crystal, space group, method, minimum lanthanum–nitrogen bond distance d_min [Å], minimum lanthanum–sulfur bond distance d_min [Å], minimum lanthanum–selenium bond distance d_min [Å]
La6N3SeS2, "C2/m, monoclinic", r2SCAN, 2.61, 2.96, 3.02